DFT results

Ba<sub>3</sub>BP<sub>3</sub>O<sub>12</sub> in Ibca, No. 73 by r²SCAN → mean Bader basin volume (Ba) 25.1 Å³, mean Bader basin volume (B) 1.1 Å³, mean Bader basin volume (P) 2.9 Å³, mean Bader basin volume (O) 16.4 Å³
LaYAl2O6 in Pmma, Pmma order with 67% unlike pairs by GGA-PBEsol (remark: doubtful) → hole mass (harmonic mean over directions) 1.294 m_e
Y<sub>5</sub>S<sub>7</sub> in C2/m, No. 12 by r²SCAN → states at the Fermi level 0.12 per eV per atom
NaCu2NpCl8 in P-1 by r2SCAN+rVV10 → sizes of spin moments (with spin-orbit coupling, Cu) 0.36 μB, sizes of spin moments (with spin-orbit coupling, Np) 2.71 μB, net spin moment (with spin-orbit coupling) 1.88 μB per formula unit
C<sub>26</sub>H<sub>24</sub>CoN<sub>10</sub>O<sub>4</sub>S<sub>4</sub> in P-1, No. 2 by r2SCAN+rVV10 → electron mass (at 11° from [110]) 5.1 m_e, electron mass (at 18° from [011]) 18 m_e, electron mass (at 23° from [1−11]) 39 m_e
BaPb2C2O6F2 in R-3m, sheet, 1 layer by HSE → computed smallest direct gap 5.277 eV
Fm-3m HfN(100) on F-43m BeS(100) by r2SCAN+rVV10 → shortest distance across 1.67 Å, interface dipole -1.25 eV
Ba<sub>2</sub>PtGa<sub>3</sub> in Fmmm, No. 69 by r²SCAN → colour CIELAB (L*) 82, colour CIELAB (a*) -5, colour CIELAB (b*) 21, colour CIELAB (C*) 22